DFT results

| Formula | Space group | Functional | Mean free path of electrons at 300 K [nm] |
|---|---|---|---|
| LaPtGe2 | Cmcm | phonons alone in r2SCAN, at 300 K | 6.5 |
| ScIr2Al | Fm-3m | phonons alone in PBEsol, at 300 K | 150.5 |
| β′-AgZn | Pm-3m | phonons alone in PBEsol, at 300 K | 15.6 |
| LaLuCd2In2 | P3m1 | phonons alone in PBEsol, at 300 K | 19.1 |
| LaRhN | P4/mmm | phonons alone in PBEsol, at 300 K | 10.7 |
| GaHf2GeTe2 | P-4m2 | phonons alone in r2SCAN, at 300 K | 13.9 |
| L12 Zr3Al | - | phonons alone in PBEsol, at 300 K | 4.8 |
| HfVSi | P4/nmm | phonons alone in PBEsol, at 300 K | 9.8 |
| La3SiH4 | P4/mmm | phonons alone in PBEsol, at 300 K | 6.1 |
| MgPt2Be | P4/mmm | phonons alone in PBEsol, at 300 K | 30.8 |
| ZnTi3N2 | P-3m1 | phonons alone in PBEsol, at 300 K | 5.2 |
| RaRu2B2 | I4/mmm | phonons alone in PBEsol, at 300 K | 3.2 |
| PbThTe | I4/mmm | phonons alone in PBEsol, at 300 K | 20.4 |
| zirconium tin carbide MAX phase | - | phonons alone in PBEsol, at 300 K | 9.6 |
| CaPt2Zn3 | P6/mmm | phonons alone in PBEsol, at 300 K | 12.6 |
| WNi4 | I4/m | phonons alone in PBEsol, at 300 K | 5.1 |
| CsSrAuHg3 | P3m1 | phonons alone in PBEsol, at 300 K | 3.8 |
| CsTi2As2H | P4/mmm | phonons alone in PBEsol, at 300 K | 5.9 |
| dihafnium silicide | I4/mcm | phonons alone in PBEsol, at 300 K | 9.4 |
| V2ZnC MAX phase | - | phonons alone in PBEsol, at 300 K | 5.6 |
| Y2GaI2 | P-3m1 | phonons alone in PBEsol, at 300 K | 5.0 |